First-principles data

CaSn₂ [Cmmm]; DFT-r2SCAN; ⟨q_Bader⟩(Ca) 1.31 e; ⟨q_Bader⟩(Sn) -0.66 e